formula; space group; system; experiment; method; remark; result
In(101) on PtCoO2(01−12) (delafossite structure); -; -; -; r2SCAN+rVV10; -; interfacial distance 1.79 angstrom
SrV3O7; Pmmn; -; -; PBEsol+DMFT at 600 K; -; DMFT magnetic-ion character of the band-edge states (lesser of the two edge values, 0 if there is no gap or a broad band defines it) 81 %
Al0.8125Ga0.1875As0.3125P0.6875/ZnSe on GaAs0.6875P0.3125(110); -; -; -; HSE06 + spin-orbit coupling; this method failed a lab check: barrier for electrons; conduction band offset E_c(ZnSe) − E_c(Al₀.₈₁₂₅Ga₀.₁₈₇₅As₀.₃₁₂₅P₀.₆₈₇₅) 0.0188 eV
Pb₄Hf₃TiO₁₂; Pm, #6; substitutional Sn impurity at the Pb site (site 3 of 3), 1-in-8 replacement; -; HSE06; -; substitution energy 0.20 eV
indium(III) selenide; Imm2, #44; T = 300 K; -; r2SCAN+rVV10; -; "upper cut-off frequency enclosing 50% of the integrated spectral thermal conductivity κ(ω) for 100 nm grains 43 1/cm; upper cut-off frequency enclosing 90% of the integrated spectral thermal conductivity κ(ω) for 100 nm grains 85 1/cm"
MnTaO₄; I4₁md, #109; -; -; HSE06; -; "calculated smallest direct gap 3.20 eV; density 7.42 g/cm3; energy relative to competing phases 16 meV per atom"
C₂₀H₁₆Br₂; P1̄, #2; (001) in-plane biaxial strain of +1.5%; -; rVV10; -; calculated energy band gap 2.90 eV
Ga2AlPSe3; Cm; -; -; M06-2X; -; calculated minimum direct band gap 4.394 eV
BaSrMo2O6; I4/mmm; -; -; HSE06; -; calculated smallest direct gap 1.00 eV
Eu in contact with InAlP₂(110); -; -; -; r2SCAN with HSE06 band edges; "this method failed a lab check: a barrier's change between two contacts on one III–V crystal; this method failed a lab check: a barrier's change between two nitrides or other such compounds on Si or Ge"; "Schottky barrier height for electrons 0.740 eV; Schottky barrier height for holes 1.49 eV"
3C-SiC; F-43m; +1.5% shear strain between [110] and [001]; unstrained SiC (3C, F-43m): static permittivity = 10; r2SCAN; -; static k value 9.8
Hf₂TaMoGe₂; Pmc2₁, #26; -; -; LAK; -; density of states within about 0.4 eV of the Fermi energy 0.247 states/eV per atom
CdBeTe2; Pmn21; -; -; r2SCAN+rVV10; -; "Pugh's ratio B/G 2.10; longitudinal elastic wave velocity (v_l) 3.79 km s⁻¹; transverse acoustic velocity 2.04 km s⁻¹; mean sound velocity v_m 2.28 km s⁻¹; Debye temperature T_D 224 K; minimal lattice thermal conductivity (k_min) 0.48 W m-1 K-1"
CaCu₂GaGe; Imm2, #44; -; -; r2SCAN; -; "CIE L* 75; redness (a*) 0.00; b* -4; chroma (C*_ab) 4"
Tl(0001) on C(001) (diamond structure); -; -; -; r2SCAN+rVV10 with HSE06 band edges; -; Schottky barrier height for electrons 4.26 eV
Na₂PtTeO₆; P3̄1c, #163; -; -; r2SCAN shifted to the HSE06 gap; -; "energy at which direct absorption first reaches 1 per micrometre 4.14 eV; calculated absorption onset energy minus bandgap 0.14 eV; energy at which direct absorption first reaches 10 per micrometre 4.43 eV; coefficient of direct absorption for 589 nm light 0.00 per μm; theoretical maximum power conversion efficiency of a 0.5 μm thick solar cell from direct absorption 0.0 %"